orthorhombic AgInS$_2$ by r²SCAN => thermal expansion contribution to the band gap temperature coefficient at 300 K -0.03 meV/K, band gap shift due to zero-point lattice expansion -7 meV, thermal expansion contribution to the band gap renormalization at 300 K (including zero-point expansion) -13 meV
Ag$_2$NpO$_4$ [#12] by r²SCAN => separation of the two highest valence bands in the VBM spin channel 0.02 eV
wurtzite BeO, lithium–lithium defect pair ($\mathrm{Li_{Be}}$–$\mathrm{Li_{Be}}$) by PBE0 => binding energy for $\mathrm{Li_{Be}}$ (q = -1) + $\mathrm{Li_{Be}}$ (q = 0) -> ($\mathrm{Li_{Be}}$-$\mathrm{Li_{Be}}$) (q = -1) (positive = bound) 0.44 eV, binding energy for $\mathrm{Li_{Be}}$ (q = -1) + $\mathrm{Li_{Be}}$ (q = -1) -> ($\mathrm{Li_{Be}}$-$\mathrm{Li_{Be}}$) (q = -2) (positive = bound) -0.82 eV
ScInAl2N4 [P2/m] by r²SCAN => modulus of rigidity (Hill average) 152.4 GPa, VRH Young's modulus 374.8 GPa, isotropic Poisson ratio (VRH) 0.229, longitudinal sound speed in the polycrystalline material 8.864 km s⁻¹, transverse sound velocity v$_t$ of the polycrystalline aggregate 5.253 km s⁻¹